First-principles data

Calculations on holes in WO3 (Pbcm) with r2SCAN with spin–orbit coupling yield a Seebeck coefficient at 900 K (doping 1e+18 per cm³) of 799 μV/K, a Seebeck coefficient at 900 K (doping 1e+19 per cm³) of 601 μV/K, a Seebeck coefficient at 900 K (doping 1e+20 per cm³) of 404 μV/K and a Seebeck coefficient at 900 K (doping 1e+21 per cm³) of 213 μV/K.
With r2SCAN with spin–orbit coupling, we obtain for holes in vacancy-ordered double perovskite Cs2TeCl6 (Fm-3m) a Seebeck coefficient at 900 K (doping 1e+18 per cm³) of 774 μV/K, a Seebeck coefficient at 900 K (doping 1e+19 per cm³) of 576 μV/K, a Seebeck coefficient at 900 K (doping 1e+20 per cm³) of 376 μV/K and a Seebeck coefficient at 900 K (doping 1e+21 per cm³) of 171 μV/K.